First-principles data

- a-In2O3–Al2O3 (67 mol% In2O3, 33 mol% Al2O3): r2SCAN with HSE06's shift (remark: a learned potential made the glass) refractive index at 633 nm 1.973
- vacancy-ordered double perovskite Rb2HfCl6: HSE06+BSE binding energy of the lowest direct exciton 1.964 eV, energy of the lowest bright exciton 4.051 eV, refractive index at 589 nm with excitons 1.848
- O6 Si2 Ti1 (C2/c, No. 15), Al_Ti: hybrid DFT (HSE06) transition level above valence band (+1/0) 0.78 eV, transition level below conduction band (+1/0) 4.43 eV, transition level above valence band (0/-1) 1.27 eV, transition level below conduction band (0/-1) 3.94 eV
- wurtzite AlN (P63mc, No. 186), O_N–B_Al pair: hybrid DFT (HSE06) transition level above valence band (+1/0) 4.75 eV, transition level below conduction band (+1/0) 0.85 eV, transition level above valence band (0/-1) 5.07 eV, transition level below conduction band (0/-1) 0.53 eV